DFT results

## orthorhombic ordered CdTe0.75Se0.25 (space group Pmm2, orthorhombic), point defect Li_Cd, site 1b at 0 0.5 0.04
r2SCAN+rVV10 with HSE06 band edges results
remark: further charges may be stable
transition level above valence band (0/-1): 0.10 eV
transition level below conduction band (0/-1): 1.29 eV

## Y3IrO6 (space group R-3), interstitial O
r2SCAN with HSE06 band edges results
remark: further charges may be stable
transition level above valence band (0/-1): 1.10 eV
transition level below conduction band (0/-1): 2.75 eV
transition level above valence band (-1/-2): 1.29 eV
transition level below conduction band (-1/-2): 2.56 eV

## monoclinic HfO2 (space group P21/c, monoclinic), Sr_Hf–Lu_Hf center
HSE results
remark: the host may rearrange around Lu_Hf–Sr_Hf(0); the host may rearrange around Lu_Hf–Sr_Hf(-1)
transition level above valence band (0/-1): 0.81 eV
transition level below conduction band (0/-1): 4.87 eV

## fluorite CeO2, point defect O_i
r2SCAN with HSE06 band edges results
remark: further charges may be stable
transition level above valence band (+2/0): 1.04 eV
transition level below conduction band (+2/0): 2.47 eV
transition level above valence band (0/-2): 2.17 eV
transition level below conduction band (0/-2): 1.34 eV

## cubic ordered In1.5Ga0.5O3 (space group Ia-3, cubic), point defect Ga_In
DD-RSH-CAM results
transition level above valence band (+2/0): 1.55 eV
transition level below conduction band (+2/0): 2.27 eV

## tetragonal HgP2 (space group P43212, tetragonal), point defect H_i
HSE results
transition level above valence band (+1/-1): 1.24 eV
transition level below conduction band (+1/-1): 0.58 eV

## SrCa5O6 (space group C2/m), Li on Sr's site
DD-RSH-CAM results
transition level above valence band (0/-1): 1.79 eV
transition level below conduction band (0/-1): 5.12 eV

## amorphous GeO2, point defect Cu_Ge, mean over sites
HSE results
remark: this method failed its lab check; a learned potential made the glass
transition level above valence band (0/-1): 2.19 eV
transition level below conduction band (0/-1): 3.03 eV
transition level above valence band (-1/-2): 3.49 eV
transition level below conduction band (-1/-2): 1.74 eV
transition level above valence band (0/-2): 2.84 eV
transition level below conduction band (0/-2): 2.38 eV

## monoclinic La4N2Se3 (space group C2/c, monoclinic), point defect Se_N
r2SCAN+rVV10 with HSE06 band edges results
remark: further charges may be stable
transition level above valence band (+1/0): 2.35 eV
transition level below conduction band (+1/0): 0.04 eV

## tetragonal Ag4O4Si (space group P42/n, tetragonal), point defect Si_i
DD-RSH-CAM results
transition level above valence band (+4/+3): 0.89 eV
transition level below conduction band (+4/+3): 1.62 eV
transition level above valence band (+3/+2): 1.32 eV
transition level below conduction band (+3/+2): 1.20 eV

## orthorhombic GaS6Y3 (space group Cmc21, orthorhombic), point defect N_S, site 8b at 0.16 0.23 0.8
r2SCAN with HSE06 band edges results
transition level above valence band (+1/-1): 0.83 eV
transition level below conduction band (+1/-1): 2.27 eV

## monoclinic Bi3In5S12 (space group C2/m, monoclinic), point defect N_S, site 4i at 0.19 0 0.35
HSE results
remark: further charges may be stable
transition level above valence band (+3/-1): 0.85 eV
transition level below conduction band (+3/-1): 1.24 eV